Computed values

Calculations on Rb<sub>2</sub>YBiS<sub>4</sub> (#10) with r2SCAN+rVV10 yield a bulk modulus B<sub>0</sub> of 47 GPa.